Calculated properties

We ran r2SCAN+rVV10 on MnNa6Te4 (P6_3mc) (at T = 300 K) and found that its lattice contribution to the thermal conductivity parallel to a is 0.63 W m⁻¹ K⁻¹, its b-direction phonon thermal conductivity kph is 0.63 W m⁻¹ K⁻¹ and its lattice thermal conductivity along the c axis is 0.64 W m⁻¹ K⁻¹. We ran r2SCAN with HSE06 band edges on a Bi3In/HfO2 stack (remark: a learned potential made the glass; doubtful) and found that its p-type Schottky barrier height is 3.771 eV. We ran DFT-r2SCAN on Au11Mg (Cmmm) and found that its interband ε2 at 0.5 eV is 105, its interband ε2 at 0.75 eV is 28, its interband ε2 at 1 eV is 13, its interband ε2 at 1.25 eV is 7.3, its interband ε2 at 1.5 eV is 4.6 and its interband ε2 at 2 eV is 2.4. When Al8Ga3 (C2/m) is calculated with DFT-r2SCAN, the gallium 4s density of states at the Fermi energy per eV per gallium atom is 0.11, the gallium 4p density of states at the Fermi energy per eV per gallium atom is 0.23 and the aluminum 3p density of states at the Fermi energy per eV per aluminum atom is 0.22.